KTlSr2Br6 (#146)
functional: r2SCAN+rVV10
formation enthalpy: -2.00 eV/atom

NbPd3 (001) [I4/mmm]/Mg2NF (001) [I4_1/amd] junction
functional: r2SCAN+rVV10
shortest nearest-neighbour distance across the interface: 2.14 angstrom
dipole-induced potential shift at the interface: 2.55 eV